Calculated properties

[r2SCAN] LiMn3Pt4Sn4 in P-43m, #215: unit cell volume (Z = 1) = 238.8 Å³
[CHGNet 0.3.0+D3(BJ) (machine-learned potential)] epsilon-indium(II) selenide in P-6m2, #187: unit cell volume = 232.9 Å³, number of atoms in the cell = 8, volume per atom = 29.11 Å³
[r²SCANh] Ti3GeO8 in C222, #21: unit-cell volume = 265.7 Å³, number of atoms in the cell = 24, volume per atom = 11.07 Å³
[MACE-MPA-0 (machine-learned potential)] CoNi in Pm-3m, #221: conventional cell volume = 22.23 Å³, number of formula units Z = 1, volume per atom = 11.12 Å³
[r2SCAN] magnesium selenite (MgSeO3) in Pnma, #62: unit-cell volume (Z = 4) = 227.6 Å³, volume per atom = 11.38 Å³
[HSE06] Ba6Mo2N6O in R-3: unit cell volume (hexagonal axes, 45 atoms) = 1000 Å³
[vdW-DF3-opt2] PbCu2SiSe2Te2 in C2: cell volume V (Z = 2) = 398.6 Å³
[r2SCAN] GaCr2TaO8 in Cmmm: cell volume (Z = 2) = 245.3 Å³